DFT results

| Crystal | Space group | Method | Result |
|---|---|---|---|
| CuUBr4 | C2/m | r2SCAN+rVV10 | unit cell volume 735.6 Å³; number of formula units Z 4; volume per atom 30.65 Å³ |
| LuNiSi2 | Cmcm | DFT-r2SCAN | unit cell volume (Z = 4) 246.6 Å³; volume per atom 15.41 Å³ |
| Ni2GeSi | Pmn21 | DFT-PBE | unit cell volume 103.8 Å³; number of atoms in the cell 8 |
| tetragonal F5PZn4 | #115 | r2SCAN+rVV10 | unit cell volume (Z = 8) 1115 Å³; volume per atom 13.94 Å³ |
| monoclinic Ga2InN4Sc | #6 | MACE-MPA-0 (machine-learned potential) | unit cell volume 107.3 Å³; number of formula units Z 1; volume per atom 13.41 Å³ |
| monoclinic C5H5FIN | #11 | r2SCAN+D3(BJ)-ATM+SOC | unit cell volume (26 atoms) 355.8 Å³ |
| orthorhombic BaCa3O4 | #65 | DFT-HSE06 | unit cell volume 251.5 Å³; number of formula units Z 2; volume per atom 15.72 Å³ |
| Sn2SiGe3 | P3m1 | DFT-PBEsol | unit cell volume (6 atoms) 156.7 Å³ |
| tetragonal B2PSb | #115 | PBE+D3(BJ) | unit cell volume 57.28 Å³; number of atoms in the cell 4 |
| orthorhombic IInS3Ta | #29 | r2SCAN+rVV10 | unit cell volume 667.9 Å³; number of atoms in the cell 24; volume per atom 27.83 Å³ |
| cubic Br6K2Se | #225 | DFT-PBE | unit cell volume (Z = 4) 1216 Å³ |
| monoclinic Cd3In3P3S2Se | #8 | DFT-HSE06 | unit cell volume 627.2 Å³; number of formula units Z 2 |
| tetragonal O2PbZn | #99 | DFT (LDA) | unit cell volume (12 atoms) 198.3 Å³ |
| YNi2Al2 | I4/mmm | r2SCAN+rVV10 | unit cell volume 160.1 Å³; number of atoms in the cell 10 |
| InGaNSb | R3m | HISS | unit cell volume (hexagonal axes, Z = 6) 496.0 Å³; volume per atom 20.67 Å³ |
| monoclinic C6Cl2N4S2 | #14 | rVV10 | unit cell volume (28 atoms) 423.3 Å³ |